Q: What does r²SCAN give for monoclinic Na₃Cr₂ZrS₆ in C2/m?
A: The electric field gradient Vzz at Cr is 2.93 ×10²¹ V/m², the EFG asymmetry parameter η at the Cr site is 0.12, the magnitude of the Cr quadrupole coupling constant is 10.6 MHz, the Cr NQR frequency ν_NQR (highest line) is 5.33 MHz, the electric field gradient Vzz at Zr is -3.66 ×10²¹ V/m² and the EFG asymmetry parameter η at the Zr site is 0.15.

Q: What does GGA-PBEsol give for trigonal V₂Mo in P-3m1?
A: The lowest zone-centre optic mode frequency (negative when imaginary) is 221.4 1/cm, the phonon-limited basal-plane resistivity at 300 K is 14.05 uOhm cm, the 300 K lattice-scattering resistivity along c is 15.94 uOhm cm, the electron-phonon interaction constant lambda is 0.538 and the electron mean free path (EMFP) at 300 K is 4.610 nm.